crystal; space group; theory; result
Na2FeIrO6; Cm; r2SCAN+U; density of states at the Fermi level with spin-orbit coupling 0.36 per eV per atom
MgNbIr2; P4/mmm; r²SCAN; "density of states at the Fermi level with spin-orbit coupling 0.67 per eV per atom; atomisation energy per atom including spin-orbit effects 5.74 eV atom⁻¹"